First-principles data

## C49 hafnium disilicide (Cmcm, no. 63)
r2SCAN results
mean linear expansion coefficient α at 1000 K: 9.9 ppm/K
mean linear expansion coefficient α at 1300 K: 10.0 ppm/K

## Th2S3-type titanium sesquioxide
r²SCAN+U results
mean linear expansion coefficient α at 1000 K: 12.2 ppm/K